CoNi2Y3 in P4/mmm was studied in PBEsol, where its magnetic moment equals 0.44 μB/formula unit.
Within PBEsol, Co2NiPt in P3m1 (remark: another spin order may be lower) is found to have a total spin moment of 4.39 μB per formula unit.
Br2F2Ge in C2/c was studied in r2SCAN+rVV10, where its magnetic moment equals 0.00 μB per formula unit.
Within revPBE, K2NiF4-type O4Sr2V (remark: other calculations of this phase find no net moment) is found to have a net magnetisation per formula unit of 0.91 μ_B.